* triclinic Te2O3F2 (P-1), F_O, site 2i at 0.14 0.68 0.07: r2SCAN+rVV10 with HSE06 band edges (remark: further charges may be stable) PL band width W(300 K) for hole capture by the -1 state 0.76 eV
* monoclinic Pr2Ni (C2/m), spin-orbit: if heavy: r²SCAN r2SCAN resistivity of a square wire of width 8 nm at 300 K, including any spin-orbit correction 153.4 μΩ·cm
* tetragonal Li4SrN2 (I41/amd), hole carriers: HSE06+SOC thermopower at 900 K for a doping level of 1e+18 cm⁻³ 820 μV/K, thermopower at 900 K for a doping level of 1e+19 cm⁻³ 622 μV/K, thermopower at 900 K for a doping level of 1e+20 cm⁻³ 424 μV/K, thermopower at 900 K for a doping level of 1e+21 cm⁻³ 231 μV/K
* Li2Ni3(P2O7)2 (P21/c): r2SCAN+U elastic stiffness C46 -13.1 GPa